First-principles data

## trigonal ordered ZnSe0.75Te0.25 (space group P3m1, no. 156)
GGA-PBE results
cell volume (8 atoms): 199.7 Å³

## trigonal SrCoIO6 (space group P312, no. 149)
r2SCAN meta-GGA results
cell volume: 118.7 Å³
number of atoms in the cell: 9